Within PBE, TbCo2Si2 [I4/mmm] is found to have a unit cell volume (10 atoms) of 147.5 Å³ and a volume per atom of 14.75 Å³.

MgTl2Te4 [R-3m] was studied in LDA, where its unit cell volume (hexagonal axes) equals 717.8 Å³ and its number of atoms in the cell equals 21.

Within PBE, NaBaSnBiO6 [F-43m] is found to have a unit cell volume of 611.3 Å³ and a number of atoms in the cell of 40.

wurtzite mercury telluride was studied in r2SCAN, where its unit cell volume equals 142.5 Å³, its number of formula units Z equals 2 and its volume per atom equals 35.62 Å³.

Ca6SiN2Se [Cmmm] was studied in HSE06, where its unit cell volume (Z = 2) equals 434.0 Å³.

WNi2Ga [P4/mmm] was studied in MACE-MPA-0 (machine-learned potential), where its unit cell volume (4 atoms) equals 51.00 Å³.

HfVSe4 [P2/m] was studied in HSE06+D3(BJ), where its unit cell volume (Z = 1) equals 127.5 Å³ and its volume per atom equals 21.24 Å³.

Within r2SCAN, Al4CS4 [Cmc21] is found to have a unit cell volume of 712.1 Å³, a number of atoms in the cell of 36 and a volume per atom of 19.78 Å³.